First-principles data

1. Pt5ZnAs (space group P4/mmm): r2SCAN+rVV10 formation energy -0.34 eV per atom
2. tetragonal Cs2KRuO4 (space group I-4, tetragonal): DFT (r2SCAN) formation energy -1.42 eV per atom